Compound & Space group & Case & Method & Result \\
\hline
Cu4HfTe4 & I-42m, #121 & - & r²SCAN & net magnetic moment μ 0.00 μB/atom \\
TaPd & P4/nmm & -1% uniaxial strain along [100] & EAM (force field) & E_strain 0.277 meV atom⁻¹; uniaxial stress (+ tensile, − compressive) -0.525 GPa \\
Sr2Rh2Cu15 & R-3m, #166 & (10-11)-oriented surface & r²SCAN & surface formation energy 1.17 J/m2 \\
IrPt2 & I4/mmm, #139 & - & r²SCAN & product of resistivity and electron mean free path along the least favourable axis 4.21 ×10⁻¹⁶ Ω m² \\
Sr2BiNbO6 & Pn-3, #201 & - & HSE06 & calculated energy band gap 3.20 eV \\
MnScInSe3 & P2_1/m, #11 & - & r2SCAN+rVV10 & net magnetic moment μ 0.00 μB/atom \\
LiTlO & Pmmn, #59 & - & r2SCAN+rVV10 & energy of exfoliation 24.6 meV/Å²; per-atom exfoliation energy 48 meV atom⁻¹; single-layer ionization energy (IE) 4.99 eV \\
α-AlPO4 & - & electrons & r2SCAN + spin-orbit coupling & Seebeck coefficient (1e+18 cm⁻³ doping, 300 K) -406 μV/K; Seebeck coefficient (1e+19 cm⁻³ doping, 300 K) -215 μV/K; Seebeck coefficient (1e+20 cm⁻³ doping, 300 K) -70 μV/K \\
La2AlSn & P2_1/m, #11 & - & r²SCAN & average partial charge on lanthanum by Bader partitioning 1.27 e; average partial charge on aluminum by Bader partitioning -0.66 e; average partial charge on tin by Bader partitioning -1.87 e \\
Ba3ZrTi2O9 & P-3m1 & holes & HSE06 + spin-orbit coupling & maximum PF/τ at 300 K 36 ×10¹⁰ W/(m K² s); maximum PF/τ at 600 K 61 ×10¹⁰ W/(m K² s); maximum PF/τ at 900 K 74 ×10¹⁰ W/(m K² s) \\
wurtz-stannite Ag2CdSnS4 & - & - & r2SCAN+rVV10 & bulk modulus 59 GPa \\
In3Ga5Se5S3 & P3m1 & - & rVV10 & frequency of the lowest Γ-point optical mode (negative values denote imaginary frequencies) 13.17 1/cm \\
Mg4Pt3Au & R-3m, #166 & - & r²SCAN & mean imaginary dielectric constant ε₂ due to interband transitions at wavelengths of 800 to 2500 nm 24 \\
wurtz-kesterite Li2ZnSnSe4 & - & point defect Li_Zn & r2SCAN with HSE06 band edges & number of unpaired electrons in the +1 charge state 0.00; number of unpaired electrons in the 0 charge state 1; number of unpaired electrons in the -1 charge state 0.00 \\
SnCdS2 & P-3m1, #164 & - & PBEsol & E_f -0.43 eV per atom \\
Sr8AuGa2 & C2/m & - & r²SCAN & Au 5d electron count per atom (filled states) 9.9; centroid of the occupied Au 5d PDOS (EF = 0) -4.34 eV; Ga 4s electron count per atom (filled states) 1.7; centroid of the occupied Ga 4s PDOS (EF = 0) -5.52 eV; Ga 4p electron count per atom (filled states) 3.7; centroid of the occupied Ga 4p PDOS (EF = 0) -0.85 eV \\